At the PET-OMat-S (machine-learned potential) level, ZnTaNi2 (P4/mmm) shows a shear modulus (VRH average) of 64.76 GPa, a Young's modulus (Voigt–Reuss–Hill average) of 172.4 GPa, a stiffness matrix element C11 of 241.6 GPa, a stiffness matrix element C12 of 140.2 GPa, a stiffness matrix element C13 of 143.0 GPa and a stiffness matrix element C33 of 201.2 GPa.
At the r²SCAN level, GaTl$_{2}$CsF$_{6}$ (R-3m, no. 166) shows an average Bader charge of Cs of 0.93 e, an average Bader charge of Tl of 0.86 e, an average Bader charge of Ga of 2.18 e and an average Bader charge of F of -0.80 e.
At the r²SCAN+rVV10 with HSE06 band edges level, a N monovacancy in C$_{14}$H$_{14}$N$_{12}$O$_{6}$Zn (P-1, no. 2) (2i site at (0.0, 0.1, 0.24)) (remark: further charges may be stable) shows a no. of unpaired electrons for defect charge 0 of 1 and a no. of unpaired electrons for defect charge -1 of 0.00.
At the r²SCAN+rVV10 level, PtNiS$_{4}$ (P2/m, no. 10) (T = 600 K) shows a median velocity of phonons carrying heat along the best-conducting direction of 2.9 km/s and a median lifetime of the phonons responsible for heat conduction along the easiest heat-flow direction of 20 ps.
According to PBEsol+DMFT, N on the O site (next to 4 Cu) in Cu$_{2}$Ag$_{2}$O$_{3}$ (Fddd, no. 70) (1 in every 12 substituted) has a largest long-lived d-shell local moment in the paramagnetic state of 0.789 Bohr magnetons and a maximum instantaneous local moment of a d shell of 0.939 Bohr magnetons.
At the HSE06+D3 level, PtSn$_{2}$TiSe$_{8}$ (P2/m, no. 10) shows a theoretical energy gap of 0.65 eV.
At the r²SCAN+U and HSE06 level, CaBi2MnO6 (R3) shows a strongest IR peak position of 401 cm-1, an infrared intensity I$_{IR}$ of the strongest IR-active phonon of 1903 km/mol, an IR intensity summed over all modes of 10411 km/mol and a highest polar longitudinal optical phonon frequency of 666 cm-1.
At the r²SCAN level, Rh$_{5}$Zr$_{3}$Si$_{2}$ (P4/mbm, no. 127) shows a R at λ = 450 nm of 50 %, a R at λ = 550 nm of 50 %, a R at λ = 633 nm of 48 % and a R at λ = 650 nm of 48 %.
At the r²SCAN level, GaEr$_{3}$S$_{6}$ (Cmc2$_{1}$, no. 36) shows a compression modulus of 73 GPa.
At the HSE06 level, CsCO2F (P21/m) shows a theoretical energy gap of 6.84 eV.
At the r²SCAN level, Pd6CuAl5 (Immm) shows an ω$_{p}$ of 7.03 eV, a square root of the mean-square Fermi velocity of 8.90 ×10⁵ m/s, a resistivity–mean free path product (ρλ) of 9.23 ×10⁻¹⁶ Ω m², an ω$_{p}$,min of 6.73 eV, an ω$_{p}$,max of 7.44 eV and a resistivity × MFP along the best axis of 8.43 ×10⁻¹⁶ Ω m².
At the r²SCAN+rVV10 with HSE06 band edges level, a native Cd interstitial in ordered Mg$_{0.5}$Cd$_{0.5}$Se (P-4m2, no. 115) (remark: further charges may be stable) shows a no. of unpaired electrons for defect charge +2 of 0.00, a no. of unpaired electrons for defect charge +1 of 1 and a no. of unpaired electrons for defect charge 0 of 0.00.
At the r²SCAN level, Ga dissolved in Al at 600 K shows a grain boundary segregation free energy of -0.241 eV, a grain boundary segregation energy for the lowest-energy site of -0.300 eV and a volume increase per atom of solute in solid solution of 0.991 Å3.
At the SOGGA11 level, ZnSc$_{2}$O$_{4}$ (R3m, no. 160) (under 12 GPa) shows a volume of 11.8 A^3/atom.
According to r²SCAN, InCu$_{2}$PdCo (P3m1, no. 156) (using the CoPdAu$_{2}$In cell parameters) has a lowest zone-center optical phonon frequency (negative if imaginary) of 59.85 cm-1.
At the r²SCAN level, D022 Ni$_{3}$V shows a u$_{rms}$ of V along c at 298 K of 0.062 Å, a root-mean-square displacement of vanadium perpendicular to the c axis at 298 K of 0.060 Å, a u$_{rms}$ of Ni along c at 298 K of 0.063 Å and a root-mean-square displacement of nickel perpendicular to the c axis at 298 K of 0.062 Å.
At the rVV10 level, SnGeBi$_{2}$S$_{5}$ (R3m, no. 160) shows a shear modulus (VRH average) of 14.36 GPa, a Young's modulus (Voigt–Reuss–Hill average) of 37.93 GPa, a stiffness matrix element C11 of 69.49 GPa, a stiffness matrix element C12 of 31.83 GPa, a stiffness matrix element C13 of 23.53 GPa and a stiffness matrix element C33 of 38.62 GPa.
At the r²SCAN level, B on N's site next to C on N's site in h-BN (P63/mmc) (remark: B_N–C_N(+3) may not be converged) shows a metastable (2+/3+) defect level above the top of the valence band of 0.01 eV.
At the r²SCAN level, Ga$_{3}$PdLa (Cmcm, no. 63) shows a La 5d partial density of states at the Fermi level per eV per La atom of 0.68, a La 4f partial density of states at the Fermi level per eV per La atom of 0.11, a Pd 4d partial density of states at the Fermi level per eV per Pd atom of 0.25, a Ga 4s partial density of states at the Fermi level per eV per Ga atom of 0.045 and a Ga 4p partial density of states at the Fermi level per eV per Ga atom of 0.27.
According to r²SCAN + SOC, ordered ZnTe$_{0.5}$Se$_{0.5}$ (P-4m2, no. 115) has an undoped Seebeck coefficient at 900 K in the density-of-states scattering model of -723 μV/K.
At the HSE06 level, Mn on the Al site in a-O$_{0.6}$Al$_{0.4}$ (remark: this method missed its lab check; a learned potential made the glass; often inside a band) shows a σ[ε$_{vert}$(0→+1) − E$_{VBM}$] over sites of 0.24 eV.
According to r²SCAN+rVV10, VCs$_{3}$O$_{3}$S (P2$_{1}$/m, no. 11) has an electric field gradient (EFG) V$_{zz}$ at vanadium nuclei of 4.40 ×10²¹ V/m², an electric field gradient asymmetry η at the vanadium nucleus of 0.12, a modulus of the vanadium nuclear quadrupole coupling e²Qq/h of 5.53 MHz, a position of the highest-frequency peak in the vanadium NQR spectrum of 1.18 MHz, an electric field gradient (EFG) V$_{zz}$ at sulfur nuclei of 3.71 ×10²¹ V/m² and an electric field gradient asymmetry η at the sulfur nucleus of 0.05.
Experiment gives unstrained SnSe (orthorhombic, Pnma) a smallest direct gap of 1.2 eV (300 K). At the PBEsol0 level, α-SnSe (Pnma) (-0.8% uniaxial strain along [100]) shows a theoretical direct band gap of 1.885 eV.
According to HSE12s, the (010) surface of PdCo3SiGe3 (Cm) (5.4 Å film) has a WF of 4.72 eV.